Calculated properties

Q: What does MACE-MPA-0+D3(BJ) (machine-learned potential) give for triclinic CH$_{8}$N$_{4}$O$_{4}$Se (P$\bar{1}$)?
A: The volume of the unit cell is 363.6 Å³ and the number of atoms in the cell is 36.

Task: estimate the MACE-MPA-0 (machine-learned potential) result for BAl3N4 (P-43m).
Answer: volume of the unit cell 75.61 Å³, number of atoms in the cell 8 and volume per atom 9.451 Å³

Q: What does HSEsol give for hexagonal WC (P-6m2)?
A: The volume of the unit cell is 20.30 Å³ and the number of formula units Z is 1.

Task: estimate the LDA result for ScSe (F-43m).
Answer: volume of the unit cell (8 atoms) 205.9 Å³